{"compound": "Ca2IrCuGa", "space_group": "Imm2", "method": "r²SCAN", "modulus of elasticity in shear [GPa]": 33.9, "Young's modulus (Y) [GPa]": 88.1, "Poisson's ratio σ": 0.30, "D_calc [g/cm³]": 6.59, "K [GPa]": 71.7, "universal elastic anisotropy (AU)": 0.39}
{"compound": "Ti4AuGeN2", "space_group": "P-6m2", "method": "r²SCAN", "modulus of elasticity in shear [GPa]": 88.2, "Young's modulus (Y) [GPa]": 229, "Poisson's ratio σ": 0.30, "D_calc [g/cm³]": 7.79, "K [GPa]": 186, "universal elastic anisotropy (AU)": 0.05}